Within DFT (r2SCAN), La3Ir2Zn (Pnma, No. 62) is found to have an average Bader volume per La atom of 24.1 Å3, an average Bader volume per Ir atom of 31.5 Å3 and an average Bader volume per Zn atom of 17.5 Å3.
Ca4Hg3Sb (I4/mmm, No. 139) was studied in DFT (r2SCAN), where its interband contribution to ε2 at 0.5 eV equals 50, its interband contribution to ε2 at 0.75 eV equals 44, its interband contribution to ε2 at 1 eV equals 30, its interband contribution to ε2 at 1.25 eV equals 17, its interband contribution to ε2 at 1.5 eV equals 21 and its interband contribution to ε2 at 2 eV equals 13.
Nb2Pd3Pt3 (C222, No. 21) was studied in hybrid DFT (HSE06), where its bulk modulus K equals 250 GPa.
Within hybrid DFT (HSE06), Li2ScRhO4 (P2/m, No. 10) is found to have a theoretical minimum direct energy gap of 3.153 eV.
TmBiO3 (R3c, No. 161) was studied in a model fitted to full electron-phonon transport (PBEsol, on bands fitted to HSE06's), where its optimal orientation-averaged n-type S²σ from a model fitted to full e-ph matrix elements equals 5.5 μW/(cm K²).
V_{As}⁰ in SrCuAs (P63/mmc, No. 194) (As-rich) was studied in DFT (r2SCAN), where its formation energy of the unrelaxed defect equals 4.44 eV.
Within r2SCAN with HSE06 band edges, CoAl deposited on H-terminated diamond(110) (remark: this method failed its lab check) is found to have a φBn of 4.91 eV and a φBp of 0.38 eV.
Fe2Ni3Cu (P4/mmm, No. 123) was studied in DFT (r2SCAN), where its theoretical electronic band gap equals 0.00 eV.